Formula  Symmetry  Method  DMC atomization energy per atom [eV per atom]
SbO(AsO$_4$)  C2/c  diffusion Monte Carlo on cohesion (with LDA's fixed nodes)  4.26